Formula, Space group, Case, Method, Remark, Result
barium dioxide, C2/c, p-type conduction, HSE06 + spin-orbit coupling, -, 300 K Seebeck coefficient when doped to 1e+18 carriers per cubic centimeter 752 μV K⁻¹; 300 K Seebeck coefficient when doped to 1e+19 carriers per cubic centimeter 554 μV K⁻¹; 300 K Seebeck coefficient when doped to 1e+20 carriers per cubic centimeter 357 μV K⁻¹; 300 K Seebeck coefficient when doped to 1e+21 carriers per cubic centimeter 171 μV K⁻¹
AgAl(SO4)2, C2/m, p-type conduction, r2SCAN + spin-orbit coupling, "The holes are so heavy that they may hop rather than move in bands, which the calculation assumes", peak thermoelectric power factor per relaxation time at 300 K 11 ×10¹⁰ W/(m K² s); peak thermoelectric power factor per relaxation time at 600 K 9.1 ×10¹⁰ W/(m K² s); peak thermoelectric power factor per relaxation time at 900 K 7.4 ×10¹⁰ W/(m K² s)
MgAl2TiO6, R3, -2.4% uniaxial strain along [0001], G0W0+BSE, -, lowest direct exciton binding energy 1.195 eV; first bright exciton energy EX 5.284 eV; n at 589 nm including e–h interaction 1.951
CuOsCl6, C2/m, -, r2SCAN+U+rVV10, -, hull distance 14 meV/atom; volumetric mass density 4.25 g cm⁻³; formation energy with SOC -0.642 eV per atom
Mg2CuSn, P21/m, -, r²SCAN, -, density of electronic states at εF 0.27 per eV per atom
La12ScCo7, R-3, -, r²SCAN, -, 3d-projected electron count per Co site in the occupied bands 8.0; centroid of the occupied Co 3d PDOS (EF = 0) -1.66 eV
"face-centered cubic Pt (111) on a cubic HfO2 (110) substrate, lattice match 3", -, -, r2SCAN+rVV10, this method failed a lab check: work of separation, work of separation W_sep 1.65 J/m2
BaMg2GaSi, I4mm, -, r²SCAN, -, mean atomic volume 25 Å³/atom
Nb2MoCu, P4/mmm, -, r²SCAN, -, "real part of the dielectric function at 633 nm -1.5; optical dielectric constant (imaginary part, 633 nm) 26"
Ba3In2Bi4, C2/m, -, N12, -, electronic DOS in a window of about ±0.2 eV centered on the Fermi energy 0.193 states/eV per atom
KFeMo2O8, C2/c, -, r2SCAN+U, -, C46 -6.8 GPa
Sr2MnTeO6, I4/m, "(001) slab, a half-occupied layer of Sr termination above O, from the bulk band edges", HSE, -, surface electron affinity (EA) 1.1 eV
Y2CuAu, P21/m, -, r²SCAN, -, "r2SCAN plasma frequency 3.44 eV; line resistivity at 8 nm linewidth and 300 K (square cross-section, r2SCAN) 55.5 μΩ-cm; ρph(77 K) from Ziman's formula with r2SCAN 8.60 μΩ-cm; electron transport lifetime τtr at 300 K (Drude model, r2SCAN) 9.5 fs; temperature coefficient of the phonon-limited resistivity at 300 K in r2SCAN 0.347 % per K; electrical resistivity anisotropy ratio (max/min) 1.48"
Mg4SbPN6, Cm, -, GGA-PBEsol, -, total (electronic + ionic) dielectric constant 10
SrV6O11, P21/m, -, r2SCAN+U shifted to the HSE06 gap, -, "calculated absorption onset energy minus bandgap 0.00 eV; E_onset (direct absorption, α = 10/μm) 1.67 eV; direct optical absorption coefficient α at λ = 589 nm 15 per μm; ideal solar conversion efficiency of a 0.5 micron thick PV cell without phonon-assisted absorption 32.7 %"
Ru3Cu2Ag, P3m1, lattice parameters set to Ru3Ir2Ag values, r²SCAN, -, electronic DOS in a window of about ±0.2 eV centered on the Fermi energy 0.864 states/eV per atom; spin polarization around the Fermi energy -8.14 %; maximum atom-resolved spin moment 1.175 Bohr magnetons; Drude plasma energy ħω_p averaged over directions 5.964 eV; ab-plane unscreened plasma frequency 6.637 eV; Drude ħω_p (c-axis component) 4.313 eV